Computed values

Heusler YCu2In (space group Fm-3m); DFT-r2SCAN; volume of the unit cell 287.0 Å³; number of formula units Z 4
AlGa2F9 (space group No. 164); DFT-PBEsol; unit-cell volume (12 atoms) 154.7 Å³
NaReF6 (space group No. 225); DFT-PBEsol; cell volume (32 atoms) 585.0 Å³
TiFeAs (space group No. 129); DFT-r2SCAN; volume of the unit cell 85.92 Å³; number of atoms in the cell 6
K2FeF4 (space group I4/mmm); r2SCAN+U; unit cell volume (14 atoms) 224.0 Å³
BaIr2GaSn (space group No. 129); DFT-PBEsol; unit cell volume 212.2 Å³; number of formula units Z 2; volume per atom 21.22 Å³
AlPO4 (space group No. 82); MACE-MPA-0 (machine-learned potential); unit cell volume 196.7 Å³; number of atoms in the cell 12
Rb2LiGdCl6 (space group Fm-3m); r2SCAN+rVV10; conventional cell volume 1094 Å³; number of atoms in the cell 40
chalcopyrite MgSnAs2 (space group I-42d); r2SCAN+rVV10; unit cell volume (16 atoms) 437.6 Å³
CsNaCuP (space group P21/m); MACE-MPA-0 (machine-learned potential); conventional cell volume (8 atoms) 229.8 Å³; volume per atom 28.73 Å³
CsPbAlCl6 (space group No. 149); DFT-PBEsol; conventional cell volume (Z = 1) 304.4 Å³; volume per atom 33.82 Å³
SrSi2 (space group P4132); PET-OMAD-S (machine-learned potential); unit-cell volume 273.3 Å³; number of atoms in the cell 12
Ge3S3SeTe2 (space group No. 157); vdW-DF3-opt1; volume of the conventional unit cell (Z = 1) 201.5 Å³
Ag3Al2GaO6 (space group No. 12); r2SCAN+D3(BJ); unit cell volume 268.7 Å³; number of atoms in the cell 24
Al4Ga4SeSTe10 (space group P1); PET-OMAD-S (machine-learned potential); conventional cell volume (20 atoms) 588.3 Å³
BaPd2Si2 (space group No. 15); DFT-r2SCAN; cell volume V (Z = 4) 432.8 Å³
V3Se4 (space group No. 2); DFT-r2SCAN (remark: doubtful: it relaxed to a cell whose proportions differ from the given one's by over 8%); unit cell volume (7 atoms) 137.3 Å³
HfTi2InC (space group No. 123); DFT-PBEsol; unit cell volume 79.28 Å³; number of atoms in the cell 5; volume per atom 15.86 Å³
MgRuAs2 (space group No. 160); rev-vdW-DF2; unit-cell volume (hexagonal axes, 12 atoms) 281.3 Å³
RbAlO2 (space group No. 227); PET-OMat-S (machine-learned potential); unit cell volume (32 atoms) 534.0 Å³
AgAu8In2 (space group No. 71); DFT-r2SCAN; volume of the conventional unit cell (22 atoms) 417.1 Å³; volume per atom 18.96 Å³
WF5 (space group C2/c); r2SCAN+rVV10; volume of the unit cell (Z = 4) 316.1 Å³; volume per atom 13.17 Å³
Ti6In2N (space group No. 164); HSE03; volume of the conventional unit cell 145.2 Å³; number of formula units Z 1
KLiCdS2 (space group No. 119); DFT-r2SCAN; volume of the conventional unit cell 233.0 Å³; number of atoms in the cell 10
Pb2TiSnO6 (space group No. 139); optB88-vdW; unit-cell volume (Z = 2) 267.8 Å³; volume per atom 13.39 Å³
Ta5Sn (space group No. 65); SOGGA; volume of the unit cell (12 atoms) 215.9 Å³
Ti2Co2SbAs (space group No. 115); MACE-MPA-0+D3(BJ) (machine-learned potential); unit-cell volume 93.28 Å³; number of atoms in the cell 6; volume per atom 15.55 Å³
RbTiI3 (space group No. 12); r2SCAN+U+rVV10; cell volume V (Z = 4) 780.8 Å³; volume per atom 39.04 Å³
SbTe2 (space group No. 12); r2SCAN+rVV10; conventional cell volume 425.4 Å³; number of formula units Z 4
RbNaSn2O3 (space group R32); DFT-r2SCAN; unit-cell volume (hexagonal axes) 437.6 Å³; number of formula units Z 3
PdNiSi2 (space group Pmn21); PET-OMat-S (machine-learned potential); volume of the unit cell 109.1 Å³; number of formula units Z 2
LiBeAs (space group No. 186); MS-B86bl; volume of the unit cell (6 atoms) 81.51 Å³